Computed values

1. cubic RuNiPtIn (space group F-43m, #216): MACE-MPA-0 (machine-learned potential) unit cell volume 243.7 Å³, number of atoms in the cell 16
2. WC-type tantalum monoarsenide: rSCAN unit cell volume 34.70 Å³, number of formula units Z 1
3. tetragonal ZrMoS5 (space group I4mm, #107): PET-MAD-S 1.6 (machine-learned potential) unit cell volume 492.1 Å³, number of formula units Z 2
4. monoclinic Ti5O2 (space group C2/c, #15): DFT (r2SCAN) unit cell volume (28 atoms) 362.3 Å³, volume per atom 12.94 Å³
5. tetragonal Zr4CoGe (space group I422, #97): DFT (r2SCAN) unit cell volume (12 atoms) 232.9 Å³
6. hexagonal Ba2ZnGe3 (space group P6/mmm, #191): r²SCAN+rVV10 unit cell volume 323.3 Å³, number of atoms in the cell 12
7. Fe4Ni5 (space group I4/mmm): DFT-PBEsol unit cell volume (Z = 2) 194.2 Å³
8. monoclinic PdNi3Ge2Si2 (space group Pm, #6): DFT-PBEsol unit cell volume 105.5 Å³, number of atoms in the cell 8